Compound  Space group  Method  Result
monoclinic In₈P₆AsSb  Cm, monoclinic  GFN1-xTB (tight binding)  unit-cell volume 881.5 Å³; number of formula units Z 2; volume per atom 27.55 Å³
trigonal Si₃GeSn₂  P3m1, trigonal  DFT-r2SCAN  cell volume 149.6 Å³; number of atoms in the cell 6
tetragonal calcium yttrium aluminate  I4mm, tetragonal  DFT-r2SCAN  volume of the conventional unit cell 156.2 Å³; number of formula units Z 2
monoclinic Ag₂CaZrO₄  C2/m, monoclinic  DFT-PBE  unit cell volume (16 atoms) 254.4 Å³
orthorhombic CuGaMoO₅  Pbcn, orthorhombic  DFT-r2SCAN  unit-cell volume 714.9 Å³; number of formula units Z 8
rhombohedral Ba₂STe  R3̄m, rhombohedral  DFT-r2SCAN  unit cell volume (hexagonal axes) 458.4 Å³; number of formula units Z 3
monoclinic La₃Ni₄Ga₂  C2/m, monoclinic  DFT-PBEsol  unit cell volume (Z = 2) 340.0 Å³; volume per atom 18.89 Å³
tetragonal BaPt₂Bi₂  I4/mmm, tetragonal  r²SCAN+rVV10  unit cell volume (Z = 2) 261.0 Å³
trigonal RaMgPH  P3m1, trigonal  DFT-HSE06  unit cell volume (4 atoms) 90.57 Å³
tetragonal Tl₂MnSe₄  I4̄c2, tetragonal  DFT-r2SCAN  unit cell volume (Z = 4) 966.0 Å³
triclinic Cs₂Mg₃Zr₂S₈  P1̄, triclinic  r²SCAN+rVV10  unit cell volume (15 atoms) 408.3 Å³
trigonal ordered HgTe₀.₂Se₀.₈  P3m1, trigonal  r²SCAN+rVV10  conventional cell volume (20 atoms) 602.8 Å³; volume per atom 30.14 Å³